- diindium trisulfide [R-3c]: DFT (PBEsol) volume of the unit cell (hexagonal axes, Z = 6) 658.8 Å³
- elemental silicon-I: AM05 volume of the conventional unit cell (8 atoms) 160.5 Å³
- BaRu2Ga5 [Immm]: DFT (r2SCAN) unit-cell volume (Z = 2) 335.6 Å³
- AgPbO3 [Im-3]: DFT (r2SCAN) conventional cell volume 541.2 Å³, number of formula units Z 8
- GaAl5N6 [P31m]: PET-OMAD-S (machine-learned potential) unit cell volume (12 atoms) 127.4 Å³
- GeSb2S2Te2 [R3m]: rev-vdW-DF2 unit cell volume (hexagonal axes, Z = 3) 551.8 Å³
- Ca3SiS [Imma]: MACE-MPA-0 (machine-learned potential) volume of the unit cell 568.6 Å³, number of atoms in the cell 20, volume per atom 28.43 Å³
- Mg2Zn5O7 [I4/mmm]: hybrid DFT (HSE06) volume of the unit cell (Z = 2) 269.6 Å³, volume per atom 9.630 Å³
- Mg2TiNbIr2Zn2 [P-4m2]: SevenNet-0 (machine-learned potential) unit cell volume (Z = 1) 127.1 Å³
- Mg5Zn2O7 [C2/m]: DFT (PBEsol) conventional cell volume (28 atoms) 264.8 Å³, volume per atom 9.456 Å³
- BaLa3SnSe3 [Pm-3m]: r²SCAN+rVV10 volume of the conventional unit cell (8 atoms) 254.3 Å³
- SrMg2Si2 [P-3m1]: DFT (PBE) unit cell volume (Z = 1) 130.8 Å³, volume per atom 26.15 Å³